First-principles data

Within r²SCAN+rVV10, Rb3DyCl6 (P2_1/c) is found to have a hole effective mass at 4 degrees from the direction perpendicular to the ab plane of 6.5 mₑ, a m*_h,b of 17 mₑ and a m_h* (4° from a) of 24 mₑ.